According to r²SCAN, MgHf3Zn4 [Pmmm] has an elastic tensor component C$_{44}$ of 22.0 GPa, an elastic tensor component C$_{55}$ of 53.7 GPa and an elastic tensor component C$_{66}$ of 88.6 GPa.
At the r²SCAN level, Sn(PO4)F [Pnma] shows an elastic tensor component C$_{44}$ of 18.0 GPa, an elastic tensor component C$_{55}$ of 42.7 GPa and an elastic tensor component C$_{66}$ of 33.7 GPa.
At the r²SCAN level, CuPd$_4$BaSb$_2$ [R$\bar{3}$m] shows an elastic tensor component C$_{11}$ of 144 GPa, an elastic tensor component C$_{12}$ of 95.6 GPa, an elastic tensor component C$_{13}$ of 47.8 GPa, an elastic tensor component C$_{33}$ of 100 GPa, an elastic tensor component C$_{44}$ of 23.5 GPa and an elastic tensor component C$_{14}$ of -5.1 GPa.
According to r²SCAN, Al$_2$BiSbO$_8$ [Cmmm] has an elastic tensor component C$_{44}$ of 147 GPa, an elastic tensor component C$_{55}$ of 92.5 GPa and an elastic tensor component C$_{66}$ of 60.0 GPa.
At the r²SCAN level, Pd3Te2 [Cmcm] shows an elastic tensor component C$_{44}$ of 25.2 GPa, an elastic tensor component C$_{55}$ of 25.8 GPa and an elastic tensor component C$_{66}$ of 20.3 GPa.
According to r²SCAN, SrMgCuGe2 [I-4m2] has an elastic tensor component C$_{11}$ of 118 GPa, an elastic tensor component C$_{12}$ of 33.6 GPa, an elastic tensor component C$_{13}$ of 35.2 GPa, an elastic tensor component C$_{33}$ of 123 GPa, an elastic tensor component C$_{44}$ of 53.1 GPa and an elastic tensor component C$_{66}$ of 38.2 GPa.
According to r²SCAN, ScCuCaTeS$_2$ [Cmcm] (remark: elastically unstable) has an elastic tensor component C$_{11}$ of 146 GPa, an elastic tensor component C$_{12}$ of 31.1 GPa, an elastic tensor component C$_{13}$ of 14.2 GPa, an elastic tensor component C$_{22}$ of 75.7 GPa, an elastic tensor component C$_{23}$ of 20.5 GPa and an elastic tensor component C$_{33}$ of 94.9 GPa.
At the r²SCAN level, ZrHf$_3$Sc$_2$N$_6$ [C2/m] shows an elastic tensor component C$_{46}$ of 22.8 GPa.
At the r²SCAN level, BiGeF$_7$ [P2$_1$] shows an elastic tensor component C$_{11}$ of 54.3 GPa, an elastic tensor component C$_{12}$ of 30.0 GPa, an elastic tensor component C$_{13}$ of 32.1 GPa, an elastic tensor component C$_{22}$ of 55.2 GPa, an elastic tensor component C$_{23}$ of 19.5 GPa and an elastic tensor component C$_{33}$ of 127 GPa.
According to r²SCAN, Fe2Pd5Pt5 [C2/m] has an elastic tensor component C$_{11}$ of 286 GPa, an elastic tensor component C$_{12}$ of 186 GPa, an elastic tensor component C$_{13}$ of 178 GPa, an elastic tensor component C$_{22}$ of 278 GPa, an elastic tensor component C$_{23}$ of 190 GPa and an elastic tensor component C$_{33}$ of 278 GPa.
At the r²SCAN+U level, W$_2$CrO$_6$ [P3] shows an elastic tensor component C$_{11}$ of 388 GPa, an elastic tensor component C$_{12}$ of 180 GPa, an elastic tensor component C$_{13}$ of 198 GPa, an elastic tensor component C$_{33}$ of 285 GPa, an elastic tensor component C$_{44}$ of 152 GPa and an elastic tensor component C$_{14}$ of -3.5 GPa.
According to r²SCAN+rVV10, Ca$_2$SrBaTe$_4$ [P2/m] has an elastic tensor component C$_{46}$ of 10.1 GPa.
According to r²SCAN, wurtz-stannite HgCu$_2$SiS$_4$ has an elastic tensor component C$_{44}$ of 26.2 GPa, an elastic tensor component C$_{55}$ of 26.8 GPa and an elastic tensor component C$_{66}$ of 27.2 GPa.
According to r²SCAN, GaSc$_2$Te [Cmcm] has an elastic tensor component C$_{44}$ of 38.5 GPa, an elastic tensor component C$_{55}$ of 79.9 GPa and an elastic tensor component C$_{66}$ of 42.6 GPa.
According to r²SCAN+rVV10, InGaS3 [Cmc21] has an elastic tensor component C$_{44}$ of 3.7 GPa, an elastic tensor component C$_{55}$ of 32.6 GPa and an elastic tensor component C$_{66}$ of 15.9 GPa.
At the r²SCAN+rVV10 level, In$_2$(SO$_4$)$_3$·5H$_2$O [P$\bar{1}$] shows an elastic tensor component C$_{11}$ of 44.6 GPa, an elastic tensor component C$_{12}$ of 25.8 GPa, an elastic tensor component C$_{13}$ of 23.2 GPa, an elastic tensor component C$_{22}$ of 60.3 GPa, an elastic tensor component C$_{23}$ of 22.9 GPa and an elastic tensor component C$_{33}$ of 55.9 GPa.
According to r²SCAN+rVV10, SrCaNiGa [R3m] has an elastic tensor component C$_{11}$ of 49.2 GPa, an elastic tensor component C$_{12}$ of 38.6 GPa, an elastic tensor component C$_{13}$ of 17.6 GPa, an elastic tensor component C$_{33}$ of 28.7 GPa, an elastic tensor component C$_{44}$ of 6.2 GPa and an elastic tensor component C$_{14}$ of 2.6 GPa.
At the r²SCAN level, W$_2$Bi$_2$O$_9$ [Pbcn] shows an elastic tensor component C$_{44}$ of 42.5 GPa, an elastic tensor component C$_{55}$ of 52.6 GPa and an elastic tensor component C$_{66}$ of 64.4 GPa.
According to r²SCAN, Sc$_8$BiS$_4$ [I4/m] has an elastic tensor component C$_{16}$ of 15.7 GPa.
At the r²SCAN level, Y$_6$GeP$_2$S$_3$ [C2/m] shows an elastic tensor component C$_{46}$ of -9.0 GPa.
According to r²SCAN+U, MoMnF$_6$ [P$\bar{1}$] has an elastic tensor component C$_{11}$ of 33.5 GPa, an elastic tensor component C$_{12}$ of -5.0 GPa, an elastic tensor component C$_{13}$ of 18.8 GPa, an elastic tensor component C$_{22}$ of 32.3 GPa, an elastic tensor component C$_{23}$ of 20.1 GPa and an elastic tensor component C$_{33}$ of 60.3 GPa.
At the r²SCAN+rVV10 level, Ga$_2$PtBa$_8$ [C2/m] shows an elastic tensor component C$_{44}$ of 7.2 GPa, an elastic tensor component C$_{55}$ of 4.2 GPa, an elastic tensor component C$_{66}$ of 9.7 GPa, an elastic tensor component C$_{15}$ of -0.7 GPa, an elastic tensor component C$_{25}$ of -0.1 GPa and an elastic tensor component C$_{35}$ of -0.6 GPa.
At the r²SCAN level, Ti8C3N4 [C2/m] shows an elastic tensor component C$_{46}$ of 0.9 GPa.
At the r²SCAN level, PdMo$_2$Hf$_3$ [Cmmm] shows an elastic tensor component C$_{44}$ of 61.3 GPa, an elastic tensor component C$_{55}$ of 49.0 GPa and an elastic tensor component C$_{66}$ of 75.8 GPa.
According to r²SCAN, monobasic potassium phosphate [P2$_1$/c] has an elastic tensor component C$_{46}$ of 2.4 GPa.
According to r²SCAN, EuHP4O12 [P-1] has an elastic tensor component C$_{11}$ of 103 GPa, an elastic tensor component C$_{12}$ of 26.4 GPa, an elastic tensor component C$_{13}$ of -3.3 GPa, an elastic tensor component C$_{22}$ of 109 GPa, an elastic tensor component C$_{23}$ of 12.9 GPa and an elastic tensor component C$_{33}$ of 63.3 GPa.
At the r²SCAN level, AuPd [Pmma] shows an elastic tensor component C$_{44}$ of 56.6 GPa, an elastic tensor component C$_{55}$ of 21.8 GPa and an elastic tensor component C$_{66}$ of 39.4 GPa.
According to r²SCAN, SnPd$_2$Mg$_2$ [P4/mbm] has an elastic tensor component C$_{11}$ of 144 GPa, an elastic tensor component C$_{12}$ of 76.6 GPa, an elastic tensor component C$_{13}$ of 77.7 GPa, an elastic tensor component C$_{33}$ of 91.4 GPa, an elastic tensor component C$_{44}$ of 51.2 GPa and an elastic tensor component C$_{66}$ of 27.3 GPa.
At the r²SCAN+U+rVV10 level, FeNaK$_3$Cl$_6$ [C2/c] (remark: elastically unstable) shows an elastic tensor component C$_{46}$ of -2.1 GPa.
At the r²SCAN level, AlNi$_4$Si$_3$ [R3] shows an elastic tensor component C$_{11}$ of 315 GPa, an elastic tensor component C$_{12}$ of 148 GPa, an elastic tensor component C$_{13}$ of 147 GPa, an elastic tensor component C$_{33}$ of 283 GPa, an elastic tensor component C$_{44}$ of 70.4 GPa and an elastic tensor component C$_{14}$ of -5.8 GPa.
At the r²SCAN level, PtMgY [Pnma] shows an elastic tensor component C$_{44}$ of 43.2 GPa, an elastic tensor component C$_{55}$ of 26.8 GPa and an elastic tensor component C$_{66}$ of 40.7 GPa.
According to r²SCAN, Ir$_5$NiFe$_2$ [I4/mmm] has an elastic tensor component C$_{11}$ of 521 GPa, an elastic tensor component C$_{12}$ of 131 GPa, an elastic tensor component C$_{13}$ of 222 GPa, an elastic tensor component C$_{33}$ of 421 GPa, an elastic tensor component C$_{44}$ of 199 GPa and an elastic tensor component C$_{66}$ of 115 GPa.